Calculated properties

Crystal, Space group, System, Functional, Remark, net spin moment [μB/atom]
Ga12PoS11, P31m, -, HSE06+D3, -, 0.00
ordered Hg0.5Zn0.5As2, "P2_1/c, monoclinic", -, DFT-HSE06, -, 0.00
CsMnC3N3, Fm-3m, "-2.25% uniaxial strain along [111], other dimensions held", DFT-PBEsol, -, 0.12
Mn3PdGe4, "R3, rhombohedral", -, DFT-r2SCAN, the magnetic order is undecided, 0.00